Computed values

1. Ir1 Li1 S2 in P-3m1: LDA volume of the unit cell 60.33 Å³, number of atoms in the cell 4, volume per atom 15.08 Å³
2. CsFe2P5O16 in Pc: r2SCAN+U volume of the unit cell (48 atoms) 681.1 Å³
3. Ga1 Pb2 Pd3 in R-3m: PBE volume of the unit cell (hexagonal axes, 18 atoms) 350.6 Å³
4. Ag1 In1 O8 S1 Se1 in Cm: r2SCAN volume of the unit cell (24 atoms) 336.9 Å³
5. KSe8 in I-4m2: HSE06 volume of the unit cell 653.4 Å³, number of atoms in the cell 18
6. F6 In1 Tl1 in R-3: r2SCAN+rVV10 volume of the unit cell (hexagonal axes) 346.3 Å³, number of formula units Z 3, volume per atom 14.43 Å³
7. As1 Nd1 O1 Zn1 in R-3m: r2SCAN volume of the unit cell (hexagonal axes) 450.0 Å³, number of formula units Z 6
8. Bi2 Ge2 Te5 in Cm: optB88-vdW volume of the unit cell (Z = 2) 625.6 Å³
9. Al2 B1 In2 P5 in Cm: PET-OMat-S (machine-learned potential) volume of the unit cell (20 atoms) 412.4 Å³
10. N2 Sr3 in Ia-3: r2SCANh volume of the unit cell (80 atoms) 1836 Å³
11. FeNbTe2Se2 in P-6m2: rVV10 volume of the unit cell 143.5 Å³, number of formula units Z 1
12. Zn7Mn2O9 in Cm: r2SCAN+U volume of the unit cell 436.7 Å³, number of formula units Z 2
13. Ge1 Ti7 in Pm-3: HSE06 volume of the unit cell (8 atoms) 133.7 Å³
14. B1 YN: MACE-MPA-0+D3(BJ) (machine-learned potential) volume of the unit cell (8 atoms) 116.1 Å³
15. TaNb in Pm-3m: PET-OMat-S (machine-learned potential) volume of the unit cell 36.53 Å³, number of formula units Z 1, volume per atom 18.27 Å³
16. Mo1 Nb2 Pd1 in P4/mmm: r2SCAN volume of the unit cell (4 atoms) 66.70 Å³, volume per atom 16.67 Å³